Computed values

Y6In2N (Fm-3m), (111) surface, 11.1 Å film by HSE06 hybrid DFT → E_vac − EF 3.58 eV
TiAu, thin film exposing the (100) face, ~14 Å thick, outermost Au replaced by Ag by HSE12s (remark: doubtful) → E_vac − EF 4.07 eV
In3Se (R-3m), (11-20) slab, 9.8-Å-thick slab by HSE06 hybrid DFT → E_vac − EF 3.93 eV
Y6N5F (C2/m), (010) surface, 15.5 Å film by r2SCAN meta-GGA → E_vac − EF 2.94 eV
MnSn (P6/mmm), (10-11) surface, 10.6 Å film by GGA-PBEsol → E_vac − EF 4.36 eV
GeAsTe3 (P21/m), (100) surface, ending in Ge over Te by r2SCAN+rVV10 → E_vac − EF 4.78 eV
HfZr2 (Cmcm), (0 0 1) slab by r2SCAN meta-GGA → E_vac − EF 4.30 eV
InCr3VTe8 (R3m), (10-11) slab, terminated by In over 4 Te by r2SCAN+rVV10 → E_vac − EF 5.42 eV
Zr3ZnO (Cmcm), (0 1 0) slab, terminated by half a layer of O over Zr by r2SCAN meta-GGA → E_vac − EF 3.51 eV
Ti2V5C4N3 (R-3m), (01-18) slab by r2SCAN meta-GGA → E_vac − EF 3.58 eV
Ca5Sn3O (I4/mcm), (111) surface by r2SCAN meta-GGA → E_vac − EF 2.99 eV
SrMnRhGe2 (I-4m2), (1 0 1) slab, terminated by Mn over Ge, Ge, Rh, Sr, Mn, Ge, Ge, Rh and Sr by r2SCAN meta-GGA → E_vac − EF 4.19 eV
GaMo4Se8 (F-43m), (3 1 1) slab, terminated by Se over Se, Ga (out of GaMo) and 2 Mo by r2SCAN meta-GGA → E_vac − EF 5.13 eV
MnCo2Ga8 (Cmmm), (310) surface by r2SCAN meta-GGA → E_vac − EF 4.45 eV
MgZr3N4 (I4/mmm), (0 0 1) slab, terminated by Zr2N2 over MgZrN2 by r2SCAN meta-GGA → E_vac − EF 2.05 eV
Ca2Rh6B (Fm-3m), (3 1 1) slab by GGA-PBEsol → E_vac − EF 3.87 eV